BaYb2NiO5 (Immm), +0.75% uniaxial strain along [001] by PBEsol (remark: 4f moments left out) -> N(E) within ~0.2 eV of E_F 0.311 states/eV per atom, spin polarization near the Fermi level -68.41 %, maximum spin magnetic moment on a single atom 0.879 Bohr magnetons
hexagonal Nb4B2SnTe (P-6m2, no. 187) by SOGGA -> N(E) within ~0.2 eV of E_F 0.418 states/eV per atom
hexagonal MoNi7 (P-6m2, no. 187), +1% biaxial strain in the (0001) plane, other dimensions held by HSE06 -> N(E) within ~0.2 eV of E_F 0.550 states/eV per atom, E(ε) − E(0) 3.581 meV atom⁻¹, mean in-plane stress σ_∥ (positive = tensile) 5.071 GPa
tetragonal SrMgZnAl2 (I-4m2, no. 119), on the lattice of SrMgZnGa2 by v2-sregTM -> N(E) within ~0.2 eV of E_F 0.423 states/eV per atom
monoclinic CoPt3Ni2 (C2/m, no. 12) by optB86b-vdW -> N(E) within ~0.2 eV of E_F 1.324 states/eV per atom, spin polarization near the Fermi level -58.81 %, maximum spin magnetic moment on a single atom 1.800 Bohr magnetons
trigonal Ru7Rh2Ni (P3m1, no. 156) by WC -> N(E) within ~0.2 eV of E_F 0.990 states/eV per atom
MnFe2Ge, (110) film, about 8 Å thick, with Ru for the outermost Fe by PBEsol (remark: doubtful: the cells may be in different spin or electronic states, so their differences needn't come from the stated change) -> N(E) within ~0.2 eV of E_F 1.024 states/eV per atom, spin polarization near the Fermi level 1.62 %, maximum spin magnetic moment on a single atom 2.136 Bohr magnetons
tetragonal Cr4Mg (I4/m, no. 87) by LDA -> N(E) within ~0.2 eV of E_F 0.876 states/eV per atom
rhombohedral Nb7Ir6 (R-3m, no. 166), (10-11) surface plane, 4.5 Å film by r2SCAN -> N(E) within ~0.2 eV of E_F 1.345 states/eV per atom
TiV2C2 (Immm) by HSE06 -> N(E) within ~0.2 eV of E_F 0.250 states/eV per atom
cubic WRh3 (Pm-3m, no. 221) by HSE06 -> N(E) within ~0.2 eV of E_F 0.522 states/eV per atom, average electron speed at the Fermi level 4.961 10⁵ m/s
trigonal BaLaPd2Ga2 (P-3m1, no. 164) by WC -> N(E) within ~0.2 eV of E_F 0.802 states/eV per atom